{"compound": "triclinic BeAl15Hf7AsO40", "space_group": "P1", "method": "r²SCAN0", "conventional cell volume (64 atoms) [Å³]": 692.5}
{"compound": "Ba2Sr(PO4)2", "space_group": "R-3m", "method": "r²SCAN+rVV10", "unit cell volume (hexagonal axes) [Å³]": 544.4, "number of formula units Z": 3}
{"compound": "trigonal RbGeSbBr6", "space_group": "P312", "method": "MS-B86bl", "cell volume V [Å³]": 378.7, "number of formula units Z": 1, "volume per atom [Å³]": 42.08}
{"compound": "orthorhombic ScInS3", "space_group": "Cmc2_1", "method": "DFT (r2SCAN)", "cell volume (20 atoms) [Å³]": 481.8}
{"compound": "tetragonal ScZn2Si", "space_group": "P4/mmm", "method": "DFT (r2SCAN)", "unit cell volume (Z = 1) [Å³]": 62.68, "volume per atom [Å³]": 15.67}
{"compound": "cubic AlW4Se8", "space_group": "F-43m", "method": "DFT (r2SCAN)", "unit cell volume [Å³]": 1073, "number of formula units Z": 4}
{"compound": "hexagonal LuPdSi", "space_group": "P6_3/mmc", "method": "LAK", "unit-cell volume (6 atoms) [Å³]": 112.0}
{"compound": "orthorhombic Ru", "space_group": "Fmm2", "method": "r²SCAN-L", "volume of the conventional unit cell (12 atoms) [Å³]": 167.1}